Formula	Symmetry	Method	Elastic constant (C11) [GPa]	Elastic constant (C12) [GPa]	Elastic constant (C13) [GPa]	Elastic constant (C22) [GPa]	Elastic constant (C23) [GPa]	Elastic constant (C33) [GPa]
CaLa$_5$Se$_6$ (calcium lanthanum selenide)	C2/m	r2SCAN+rVV10	119	38.9	57.4	119	57.8	99.1